MACE-MPA-0 (machine-learned potential) gives Fe1 Ga1 V1 in No. 107 a volume of the unit cell of 76.03 Å³ and a number of atoms in the cell of 6. PET-OMat-S (machine-learned potential) gives Al5 Co4 Si1 in No. 12 a unit cell volume of 266.3 Å³ and a number of atoms in the cell of 20. r2SCAN gives Pd4 Rh1 Y5 in No. 123 a volume of the conventional unit cell (10 atoms) of 211.2 Å³. r2SCAN gives Hf1 P2 Ti1 in No. 187 a unit cell volume (8 atoms) of 133.8 Å³. r2SCAN gives Ru1 Ta15 in No. 221 a volume of the unit cell of 284.2 Å³ and a number of atoms in the cell of 16. r2SCAN+rVV10 predicts that Ba1 C5 Ga4 in No. 2 has a cell volume V (Z = 4) of 651.6 Å³. LDA predicts that Cs1 H6 Ir1 K1 Rb1 in No. 216 has a unit cell volume (Z = 4) of 617.3 Å³ and a volume per atom of 15.43 Å³. PBE+D3(BJ) predicts that S4 Sn1 Ta1 in No. 164 has a cell volume of 244.2 Å³ and a number of atoms in the cell of 12. r2SCAN predicts that Ag2 Mg1 S3 Se1 Sn1 in No. 8 has a cell volume (16 atoms) of 395.1 Å³. r2SCAN predicts that Be1 P2 Pb1 in No. 122 has a unit cell volume (Z = 4) of 334.6 Å³. MACE-MPA-0 (machine-learned potential) gives MnP-type ZrTe a volume of the unit cell (8 atoms) of 196.1 Å³. r2SCAN+rVV10 predicts that Cl4 Mg1 Na2 in No. 55 has a unit cell volume of 303.9 Å³ and a number of formula units Z of 2. MACE-MPA-0 (a learned potential that was trained on PBE), at its own relaxed structure and not DFT's predicts that B2 NiGa in Pm-3m has a unit cell volume (Z = 1) of 24.84 Å³ and a volume per atom of 12.42 Å³. PBEsol gives Hg2 Mg1 S1 Se2 in No. 36 a unit cell volume (Z = 4) of 638.7 Å³. PBE+U predicts that Ga12 Gd4 Pt1 in No. 229 has a unit cell volume (34 atoms) of 657.6 Å³ and a volume per atom of 19.34 Å³. r2SCAN predicts that Fe1 Mn3 Ti2 in No. 166 has a unit cell volume (hexagonal axes, Z = 3) of 238.5 Å³ and a volume per atom of 13.25 Å³.